Simulation summary

Q: What does r²SCAN give for the tantalum tungsten oxide Ta2WO8 (No. 8)?
A: The net moment is 0.00 μB/formula unit.

Task: estimate the mBEEF result for the Mn-Al compound MnAl (No. 123) (remark: other calculations of this phase find no net moment).
Answer: total spin moment 3.34 μB/formula unit

Task: estimate the r²SCAN+rVV10 result for the potassium tantalum selenide KTaSe2 (No. 194).
Answer: net magnetic moment 0.00 μB/formula unit

Task: estimate the r²SCAN result for LaPrSc2Pt4Zn2 (C222) (remark: another spin order may be lower).
Answer: net moment 2.44 μB per formula unit

Q: What does rMGGAC give for the Nb-Co-Ni-Ag compound NbCo3NiAg (No. 160) (remark: another spin order may be lower)?
A: The net magnetic moment is 3.84 μB/formula unit.

Q: What does r²SCAN+U give for the sodium plutonium chloride NaPu4Cl10 (No. 87)?
A: The magnetic moment is 23.00 μB/formula unit.

Q: What does PBEsol+SOC give for the titanium molybdenum vanadium nitride Ti2MoVN4 (No. 156) (remark: another spin order may be lower)?
A: The net moment is 0.87 μB/formula unit.

Q: What does r²SCAN give for Ba3Te2O9 (P63/mmc)?
A: The total spin moment is 0.00 μB per formula unit.

Q: What does r²SCAN give for the sodium lithium cobalt oxide Na3LiCo2O6 (No. 1)?
A: The magnetic moment is 0.00 μB/formula unit.

Task: estimate the r²SCAN+rVV10 result for C10H9CuN3O6PV (P-1).
Answer: magnetic moment per formula unit 1.00 μB

Q: What does GGA-PBE give for MgMnO3 (I4/mcm)?
A: The magnetic moment is 0.00 μB/formula unit.

Task: estimate the r²SCAN result for α-Zr5Si4.
Answer: net magnetic moment per formula unit 0.00 μB